{"compound": "Sr2BiH", "space_group": "P4/nmm, #129", "method": "r2SCAN", "calculated EP at the smallest direct gap [eV]": 4.61, "calculated absorption onset offset E_onset − Eg [eV]": 0.44}
{"compound": "Rb2Tl2Al3F13", "space_group": "P2_1/m, #11", "method": "r2SCAN+rVV10", "E_form [eV/atom]": -3.38}